Simulation summary

According to Boltzmann equation in r²SCAN+U, with Ag's mass set to 23, Ag2Ni3Mn3FePd(AsO4)2(PO4)4 in C2, #5 (temperature: 300, mass of: Ag, mass: 23.0) (remark: without scattering by spins) has a κl,avg (300 K, BTE, r2SCAN+U, mass of one element modified) of 2.09 W/(m K) and a r2SCAN+U BTE mean phonon thermal conductivity κph at 300 K with no isotope disorder and the mass of one element substituted of 2.10 W/(m K).